Simulation summary

r2SCAN+U+rVV10 gives the thallium manganese bromide Tl3MnBr5 (P6_3/mcm, #193) a largest local moment of 4.58 Bohr magnetons, a μ_0M_s of 0.00 T and a magnetic energy difference ΔE = E_other − EFM (lowest-energy other order) of -4 meV per magnetic atom.
r2SCAN gives intermetallic YAuIn (F-43m, #216) a ρ_calc of 8.68 g/cm3, an E_hull (compound itself excluded from the hull) of 96 meV/atom, a cohesive energy of 4.09 eV atom⁻¹ and an electronic density of states at the Fermi level N(EF) of 1.32 per eV per atom.
the study of doping limits (r2SCAN+rVV10, against HSE06's band edges) predicts that Li2SnS3 (Imm2) has a p-type doping limit relative to the valence band maximum of 0.61 eV, an n-type doping limit below the conduction band minimum of -0.20 eV and a min(n-type doping limit below CBM, p-type doping limit above VBM) of -0.20 eV.
PBEsol+SOC predicts that the gallium aluminum nitride GaAlN2 (R3m, #160) (at 3 GPa) has an electron effective mass of 0.23 m0.
r2SCAN gives intermetallic Ta2NiBe3 (P6_3/mmc, #194) an average volume per atom of 12 Å^3/atom.
PBE gives the yttrium zirconium sulfide YZr3S6 (P6_322, #182) a ρ_calc of 4.04 g/cm3, an E_hull (compound itself excluded from the hull) of 55 meV/atom, a cohesive energy of 5.83 eV atom⁻¹ and an electronic density of states at the Fermi level N(EF) of 0.44 per eV per atom.
PBEsol gives AlBAs2 (P-4m2, #115) (on the lattice of GaBAs2) a calculated E_gap of 0.5 eV.
mBJ gives Sb_Si in α-cristobalite SiO2 (25% Sb) a net μ_spin per cell of 1 Bohr magnetons and a maximum site-projected spin moment of 0.272 Bohr magnetons.